{"compound": "Co2ZnSi2", "space_group": "P4/mbm", "method": "PBEsol", "minimum optical phonon frequency ω_min at the Γ point (imaginary modes negative) [1/cm]": -28.02}
{"compound": "MgCo4As2", "space_group": "P42/mnm", "method": "r2SCAN", "total magnetic moment per atom [μB per atom]": 0.71}
{"compound": "Mg2SnO4", "space_group": "P4122", "system": "Sn 3d5/2 core level", "method": "HSE06", "core-level binding energy referenced to the VBM [eV]": 480.69}
{"compound": "La2MgNbO6", "space_group": "P21/c", "method": "HSE06", "computed minimum direct energy gap [eV]": 1.68}
{"compound": "Zr3Mn2Au", "space_group": "P4/mmm", "method": "SevenNet-l3i5 (machine-learned potential)", "minimum optical phonon frequency ω_min at the Γ point (imaginary modes negative) [1/cm]": 47.30}
{"compound": "BeCdSn2As4", "space_group": "I-4", "system": "O_As center, in the growth that favours it most", "method": "r2SCAN+rVV10 with HSE06 band edges", "formation energy (E_F = E_g/2) [eV]": 3.42}
{"compound": "TlInCr2O8·2H2O", "space_group": "C2/m", "method": "r2SCAN shifted to the HSE06 gap", "n(0)": 2.05, "high-frequency dielectric constant": 4.21, "589 nm refractive index": 2.15, "Δn (long-wavelength limit)": 0.099, "birefringence at a wavelength of 589 nm": 0.113, "Abbe no.": 12}
{"compound": "La4N2Se3", "space_group": "C2/c", "method": "r2SCAN+rVV10", "distance to the convex hull [meV/atom]": 0.0, "E_coh [eV/atom]": 6.00, "ρ [g/cm3]": 6.01}
{"compound": "PbZrCl6", "space_group": "C2/m", "method": "r2SCAN+rVV10", "Bader volume averaged over Pb sites [Å^3]": 24.2, "Bader volume averaged over Zr sites [Å^3]": 11.7, "Bader volume averaged over Cl sites [Å^3]": 31.8}
{"compound": "ordered InAs0.25Sb0.75", "space_group": "Pmm2", "method": "PET-OMat-S (machine-learned potential)", "formation energy from the elements [eV/atom]": -0.14}
{"compound": "Pd3Pt2Cu6", "space_group": "R-3m", "method": "r2SCAN", "mean net atomic charge of Pd from Bader analysis [e]": -0.22, "mean net atomic charge of Pt from Bader analysis [e]": -0.33, "mean net atomic charge of Cu from Bader analysis [e]": 0.22}
{"compound": "Ta5S8", "space_group": "C2/m", "method": "r2SCAN+rVV10", "Ta-5d N(E_F) per eV per Ta atom": 0.35, "S-3p N(E_F) per eV per S atom": 0.073}
{"compound": "Ag2In3Sn4", "space_group": "C2/m", "method": "r2SCAN", "ε_2^inter(3 eV)": 8.9, "ε_2^inter(5 eV)": 2.6}
{"compound": "amorphous Al33Si31Hf24Mg12 oxide", "method": "r2SCAN+rVV10", "remark": "a learned potential made the glass", "electronic dielectric constant": 3.00, "static dielectric constant κ": 9.76}
{"compound": "AlN (aluminium nitride)", "system": "nearest-neighbor S_N–S_N pair", "method": "HSE06", "E_bind ((S_N-S_N)²⁺ formed from S_N⁺ + S_N⁺, isolated defects minus complex) [eV]": -0.59, "E_bind ((S_N-S_N)⁺ formed from S_N⁰ + S_N⁺, isolated defects minus complex) [eV]": -0.07, "E_bind ((S_N-S_N)⁰ formed from S_N⁰ + S_N⁰, isolated defects minus complex) [eV]": 0.14, "E_bind ((S_N-S_N)⁻ formed from S_N⁰ + S_N⁰ + e⁻, isolated defects minus complex) [eV]": 0.16}
{"compound": "VFe2Co", "space_group": "F-43m", "method": "r2SCAN", "V-3d N(E_F) per eV per V atom": 1.10, "Fe-3d N(E_F) per eV per Fe atom": 0.24, "Co-3d N(E_F) per eV per Co atom": 0.20}
{"compound": "Zr5Pt3", "space_group": "P6_3/mcm", "system": "(10-10) surface, terminated by ZrPt over Zr", "method": "r2SCAN", "vacuum work function [eV]": 3.74}
{"compound": "TaTe3", "space_group": "Cmcm", "method": "vdW-DF-cx", "V/N [Å³ per atom]": 25.8}
{"compound": "RbTl2VI6", "space_group": "R3", "method": "r2SCAN+U+rVV10", "minimum vanadium–iodine bond distance d_min [Å]": 2.79, "minimum thallium–iodine bond distance d_min [Å]": 3.44, "minimum rubidium–iodine bond distance d_min [Å]": 3.48}
{"compound": "C24H18Cl4N2O8", "space_group": "P-1", "method": "r2SCAN+rVV10", "stiffness coefficient c45 [GPa]": 4.6, "stiffness coefficient c46 [GPa]": 3.5, "stiffness coefficient c56 [GPa]": -1.8}
{"compound": "SiNOH glass (atomic ratio Si:N:O:H = 58:15:10:17, 2.235 g/cm3)", "method": "r2SCAN+rVV10", "remark": "a learned potential made the glass", "p [GPa]": 0.3}
{"compound": "HfTiCSe", "space_group": "R3m", "method": "r2SCAN", "principal component of the electric field gradient at the hafnium site [×10²¹ V/m²]": 10.1, "quadrupole asymmetry parameter for hafnium": 0.00, "Hf quadrupolar coupling magnitude [MHz]": 821, "position of the highest-frequency peak in the hafnium NQR spectrum [MHz]": 176, "principal component of the electric field gradient at the titanium site [×10²¹ V/m²]": 0.96, "quadrupole asymmetry parameter for titanium": 0.00}
{"compound": "L10 NiCu", "system": "at 600 K", "method": "r2SCAN", "median free path of the heat carriers [nm]": 4.9, "median v_g of heat-carrying phonons [km/s]": 2.8, "median lifetime of the phonons responsible for heat conduction [ps]": 1.6}
{"compound": "Hf2Bi", "space_group": "I4/mmm", "method": "r2SCAN", "ρ [g/cm3]": 13.29, "formation energy with respect to competing phases [meV/atom]": 77, "E_coh [eV/atom]": 5.14, "DOS at E_F [per eV per atom]": 0.78}